At the r²SCAN level, TiB4 (P6/mmm) shows a conventional cell volume of 77.60 Å³ and a number of atoms in the cell of 10. According to AM05, SiGe<sub>5</sub>P<sub>8</sub> (Pm) has a unit cell volume of 316.4 Å³, a number of atoms in the cell of 14 and a volume per atom of 22.60 Å³. According to GGA-PBEsol, TaMoMn<sub>4</sub>Al<sub>2</sub> (P4/mmm) has a conventional cell volume of 101.4 Å³ and a number of formula units Z of 1. At the GGA-PBEsol level, La4PdPSe2 (P2/m) shows a unit cell volume of 217.0 Å³, a number of formula units Z of 1 and a volume per atom of 27.13 Å³. At the r2SCAN+U+rVV10 level, FeIrBr<sub>6</sub> (P-31c) shows a volume of the conventional unit cell of 425.1 Å³, a number of formula units Z of 2 and a volume per atom of 26.57 Å³. According to r²SCAN, Ir2ZnAl (P4/mmm) has a unit cell volume of 53.76 Å³ and a number of atoms in the cell of 4. According to GGA-PBEsol, NaLiO<sub>2</sub> (P-6m2) has a unit cell volume of 44.18 Å³, a number of formula units Z of 1 and a volume per atom of 11.04 Å³. At the r2SCAN+rVV10 level, Ca<sub>3</sub>Cu<sub>2</sub>Al<sub>2</sub>As<sub>4</sub> (R-3m) shows a unit cell volume (hexagonal axes, Z = 3) of 703.2 Å³. According to HSE, NiTiW3O12 (R-3) has a unit cell volume (hexagonal axes, 102 atoms) of 1806 Å³. According to r²SCAN, Y<sub>2</sub>CuHfO<sub>6</sub> (P2<sub>1</sub>/c) has a unit cell volume of 487.6 Å³ and a number of atoms in the cell of 40. According to PET-OMat-S+D3(BJ) (machine-learned potential), BiSb<sub>3</sub>Se<sub>2</sub>Te<sub>4</sub> (R3m) has a cell volume V (hexagonal axes) of 913.5 Å³ and a number of atoms in the cell of 30. According to r²SCAN, Ag<sub>2</sub>AuSn<sub>2</sub> (P3m1) has a cell volume V of 110.7 Å³, a number of formula units Z of 1 and a volume per atom of 22.13 Å³. At the r2SCAN+U level, Ni<sub>11</sub>O<sub>12</sub> (P-3m1) shows a volume of the conventional unit cell of 216.0 Å³ and a number of formula units Z of 1. According to SOGGA, NdMg<sub>2</sub>La (Fm-3m) (remark: not the ground state) has a volume of the conventional unit cell (16 atoms) of 466.4 Å³. At the r²SCAN level, BaLa<sub>2</sub>O<sub>3</sub> (P-3m1) shows a volume of the conventional unit cell (6 atoms) of 109.3 Å³ and a volume per atom of 18.21 Å³. At the PBE+D3(BJ) level, In2SeS (R3m) shows a volume of the conventional unit cell (hexagonal axes) of 329.3 Å³, a number of atoms in the cell of 12 and a volume per atom of 27.44 Å³. At the r²SCAN level, ZnGeP2 (Pmc21) shows a volume of the unit cell (Z = 2) of 159.1 Å³ and a volume per atom of 19.89 Å³. At the r2SCAN+SOC level, Ga2Sn2Bi (P4/mbm) shows a volume of the unit cell (10 atoms) of 251.5 Å³ and a volume per atom of 25.15 Å³. At the r²SCAN level, rock-salt YS shows a cell volume (8 atoms) of 168.7 Å³. At the r2SCAN+U level, ZnCrF<sub>4</sub> (C2/m) shows a cell volume of 146.6 Å³ and a number of formula units Z of 2. At the r²SCAN level, MgZn<sub>2</sub>O<sub>3</sub> (Immm) shows a unit cell volume of 115.0 Å³ and a number of atoms in the cell of 12. At the r2SCAN+rVV10 level, CsCaBr2Cl (P4/mmm) shows a unit cell volume (Z = 1) of 172.2 Å³ and a volume per atom of 34.43 Å³. According to GGA-PBEsol, CdSb<sub>4</sub> (P2<sub>1</sub>/c) has a unit cell volume (Z = 2) of 314.8 Å³ and a volume per atom of 31.48 Å³. According to r²SCAN, Sr<sub>3</sub>In<sub>3</sub>Al (C2/m) has a volume of the unit cell of 907.2 Å³ and a number of formula units Z of 4.